Computed values

At the phonons alone in r²SCAN, at 300 K level, Ca2NaN (P63/mmc) shows an electron mean free path λ at room temperature (r2SCAN) of 31.2 nm.
According to phonons alone in r²SCAN, at 300 K, PtRhMg2 (Fm-3m) has an electron mean free path λ at room temperature (r2SCAN) of 32.7 nm.
According to phonons alone in r²SCAN, at 300 K, Cu2LaNaP2 (P-3m1) has an electron mean free path λ at room temperature (r2SCAN) of 16.8 nm.
At the phonons alone in r²SCAN, at 300 K level, lanthanum nickel borocarbide (LaNi2B2C) (I4/mmm) shows an electron mean free path λ at room temperature (r2SCAN) of 8.2 nm.
At the phonons alone in r²SCAN, at 300 K level, NiLuSi3 (Cmmm) shows an electron mean free path λ at room temperature (r2SCAN) of 9.1 nm.
At the phonons alone in r²SCAN, at 300 K level, La2MgSi2Te2 (P-3m1) shows an electron mean free path λ at room temperature (r2SCAN) of 7.6 nm.
At the phonons alone in r²SCAN, at 300 K level, RuCe2CN2 (Immm) shows an electron mean free path λ at room temperature (r2SCAN) of 6.9 nm.
According to phonons alone in r²SCAN, at 300 K, RbPd5TlTe2 (P4/mmm) has an electron mean free path λ at room temperature (r2SCAN) of 8.4 nm.